First-principles data

With r2SCAN meta-GGA, we obtain for Rh$_2$CuSn$_2$ [Pmma, No. 51] a conventional cell volume (Z = 2) of 171.5 Å³ and a volume per atom of 17.15 Å³.
With rigid-ion Morse (force field), we obtain for Ca$_2$TiO$_4$ [I4/mmm, No. 139] a conventional cell volume (Z = 2) of 174.0 Å³.
With HISS, we obtain for FeCuSb2Te2 [Pmc21] (remark: not the ground state) a unit cell volume of 350.6 Å³ and a number of formula units Z of 2.
With r2SCAN meta-GGA, we obtain for LiSi$_2$BO$_6$ [I$\bar{4}$2d, No. 122] a unit cell volume (Z = 4) of 418.0 Å³.
With B3LYP, we obtain for phosphorus(V) oxide [C2, No. 5] a volume of the conventional unit cell of 199.9 Å³ and a number of formula units Z of 2.
With r²SCAN+rVV10, we obtain for boric oxide [Fdd2, No. 43] a cell volume of 1529 Å³ and a number of formula units Z of 24.
With DFT (PBEsol), we obtain for ordered Mg$_{0.5}$Zn$_{0.5}$O [Ima2, No. 46] a unit-cell volume (32 atoms) of 379.4 Å³ and a volume per atom of 11.85 Å³.
Calculations on BiRhO3 [R3c] with r2SCAN meta-GGA yield a unit cell volume (hexagonal axes, 30 atoms) of 371.4 Å³.
With SevenNet-l3i5 (machine-learned potential), we obtain for KLaTi2O6 [Amm2] a unit cell volume (Z = 2) of 246.4 Å³.
With r2SCAN meta-GGA, we obtain for ordered Zr$_{0.5}$Hf$_{0.5}$C [R$\bar{3}$m, No. 166] a unit-cell volume (hexagonal axes, 12 atoms) of 153.3 Å³ and a volume per atom of 12.78 Å³.
Calculations on Al$_2$SSe$_2$ [Cm, No. 8] with PET-OMAD-S (machine-learned potential) yield a unit-cell volume (Z = 2) of 233.7 Å³.
Calculations on Na2Sb2SeS3 [C2/m] with DFT (PBEsol) yield a cell volume of 739.8 Å³, a number of atoms in the cell of 32 and a volume per atom of 23.12 Å³.
Calculations on SrMg$_5$In$_7$ [Imm2, No. 44] with r2SCAN meta-GGA yield a cell volume V of 646.9 Å³ and a number of atoms in the cell of 26.
Calculations on CsYCdTe$_3$ [Cmcm, No. 63] with r²SCAN+rVV10 yield a unit-cell volume of 886.8 Å³, a number of atoms in the cell of 24 and a volume per atom of 36.95 Å³.
With PET-OMat-S (machine-learned potential), we obtain for MgAg$_2$Mn$_2$O$_6$ [R$\bar{3}$, No. 148] a unit cell volume (hexagonal axes) of 396.2 Å³ and a number of formula units Z of 3.
Calculations on Hg$_3$ZnS$_3$Se [Pm, No. 6] with MACE-MPA-0 (machine-learned potential) yield a unit cell volume of 208.7 Å³ and a number of formula units Z of 1.
With r²SCAN+rVV10, we obtain for Zn$_2$Al$_2$PN$_5$ [Pna2$_1$, No. 33] a unit cell volume (Z = 4) of 414.4 Å³ and a volume per atom of 10.36 Å³.
With PET-OMat-S (machine-learned potential), we obtain for FeGa [Pm-3m] a volume of the conventional unit cell (2 atoms) of 24.23 Å³ and a volume per atom of 12.11 Å³.
With DFT (PBE), we obtain for Co3Ni2Si10 [C2/m] a unit cell volume (Z = 2) of 392.2 Å³.
With r2SCAN meta-GGA, we obtain for titanium(IV) sulfide [I4/m, No. 87] a volume of the conventional unit cell (24 atoms) of 541.2 Å³ and a volume per atom of 22.55 Å³.
Calculations on TaMo5N9 [Cm] with r2SCAN meta-GGA yield a cell volume (60 atoms) of 667.8 Å³ and a volume per atom of 11.13 Å³.
With r2SCAN meta-GGA, we obtain for Sc$_3$Tl [Pm$\bar{3}$m, No. 221] a conventional cell volume (4 atoms) of 92.55 Å³.
With rVV10, we obtain for ordered NbSe$_{0.25}$S$_{1.75}$ [P3m1, No. 156] a volume of the unit cell (12 atoms) of 243.8 Å³.
With rev-vdW-DF2, we obtain for SnGe$_4$Se$_4$Te [R3m, No. 160] a conventional cell volume (hexagonal axes) of 744.9 Å³ and a number of formula units Z of 3.